First-principles data

Q: What does MEAM (force field) give for Mn₂Fe₂Ni [I4mm, No. 107]?
A: The atomic volume is 11.9 Å^3/atom.

Q: What does GGA-PBEsol give for NaLiNb2O4 [P-6m2] (2 + 2 superlattice)?
A: The atomic volume is 10.1 Å^3/atom.

Q: What does MACE-MPA-0 (machine-learned potential) give for HfTaNbC2 [Imm2] (-2% biaxial strain in the (001) plane)?
A: The atomic volume is 13.4 Å^3/atom.

Q: What does PET-OMat-S (machine-learned potential) give for Ge3C [R3m] (-2.25% uniaxial strain along [11-20])?
A: The atomic volume is 17.4 Å^3/atom.

Task: estimate the r2SCAN+rVV10 result for La₂FeTe₄ [P1̄, No. 2].
Answer: atomic volume 30.3 Å^3/atom

Q: What does r²SCAN give for CaAgTiNbO₆ [R3, No. 146]?
A: The atomic volume is 11.9 Å^3/atom.

Task: estimate the r²SCAN result for Sc₄GaPSe₂ [P2/m, No. 10].
Answer: atomic volume 20.2 Å^3/atom

Q: What does r2SCAN+rVV10 give for AgCrTe₂ [R3̄m, No. 166]?
A: The atomic volume is 23.8 Å^3/atom.

Task: estimate the r²SCAN result for Y₅Mg₃ [P4/mmm, No. 123].
Answer: atomic volume 29.4 Å^3/atom

Q: What does GGA-PBEsol give for Ta₃Ru [Immm, No. 71]?
A: The atomic volume is 16.5 Å^3/atom.

Q: What does GFN1-xTB (tight binding) give for InAl5P2As4 [P3m1]?
A: The atomic volume is 22.3 Å^3/atom.

Task: estimate the PET-MAD-S 1.6 (machine-learned potential) result for YGeS [P4/nmm, No. 129].
Answer: atomic volume 20.9 Å^3/atom